Calculated properties

When Cs3Na3H4F2 (Amm2) is calculated with r²SCAN, the volume is 23.1 Å³/atom.
When BaCoRhAsP (C222) (periodic 1/1 multilayer) is calculated with r²SCAN, the formation energy is -0.86 eV/atom.
We ran r2SCAN+rVV10 shifted to the HSE06 gap on C12H20Ca2CuN6O22 (P-1) and found that its refractive index at long wavelengths is 1.66, its electronic permittivity is 2.76, its refractive index at 589 nm is 1.69, its birefringence at long wavelengths is 0.254, its birefringence at 589 nm is 0.276 and its Abbe number is 35.
Measurements on BaCu2Te2 (Pnma) find a thermal conductivity of 0.9 W/(m K) (298 K). When BaCu2Te2 (barium copper telluride) (Pnma) (at 300 kelvin) is calculated with r2SCAN+rVV10, the lattice thermal conductivity is 0.49 W/(m K), the isotopically pure lattice thermal conductivity is 0.49 W/(m K), the lattice thermal conductivity in 100 nm grains is 0.47 W/(m K), the lattice thermal diffusivity is 0.31 mm²/s, the isochoric heat capacity is 1.60 MJ/(m³ K) and the heat capacity weighted anharmonic linewidth percent of frequency is 7.6.
When La2Fe2SiGe3 (Cm) is calculated with HSE06 (remark: doubtful: it includes the strain energy of another functional's geometry), the energy relative to the Pm order is 35.09 meV/atom.
We ran r²SCAN on CeCu3Mn4O12 (Im-3) and found that its mean spins with what they induce (Mn) is 2.74 μB.
When Cd6Te5Se (P31m) is calculated with PET-MAD-S 1.6 (machine-learned potential), the formation energy is -0.61 eV/atom.
We ran r2SCAN+rVV10 on a-Si0.51Ta0.31Hf0.18O2.16 (remark: a learned potential made the glass) and found that its density is 4.911 g/cm³, its Young's modulus is 72.487 GPa, its mean coordination of the cations is 4.689, its mean bond length is 1.817 Å and its formation energy is -3.077 eV/atom.
When RbK3Cd2Pb2 intermetallic (Pm) is calculated with r²SCAN, the electrons per atom (filled shells, Rb 4p) is 6.0, the band centre from the valence band top (filled shells, Rb 4p) is -12.60 eV, the electrons per atom (filled shells, K 3p) is 6.0, the band centre from the valence band top (filled shells, K 3p) is -15.47 eV, the electrons per atom (filled shells, Cd 4d) is 10 and the band centre from the valence band top (filled shells, Cd 4d) is -8.98 eV.
When Rb2In4IClBr4 (Cmmm) is calculated with GGA-PBEsol, the volume is 36.9 Å³/atom.
We ran r²SCAN on HoCuPb intermetallic (P63/mmc) and found that its field gradient Vzz (Cu) is 2.85 ×10²¹ V/m², its field gradient's asymmetry (Cu) is 0.00, its quadrupole coupling size (Cu) is 15.1 MHz, its highest NQR line (Cu) is 7.57 MHz, its field gradient Vzz (Pb) is 7.33 ×10²¹ V/m² and its field gradient's asymmetry (Pb) is 0.00.
We ran r2SCAN with HSE06 band edges on a Mg-for-Nd substitution in huntite-type NdGa3(BO3)4 (under the most favorable growth conditions for the defect) (remark: further charges may be stable) and found that its formation energy with Fermi level in mid gap is -0.18 eV.